crystal	symmetry	system	functional	calculated largest gap near EF [eV]	calculated energy gap between occupied and unoccupied states [eV]
ScInAl2N4	Pmm2, no. 25	neutral v_N center (site 1 of 4), 32 atoms per supercell	r²SCAN	1.581	0.000